Calculated properties

AgCuO2 (space group C2/m); PBEsol+DMFT; Sommerfeld constant: 8.700 mJ/(mol K²)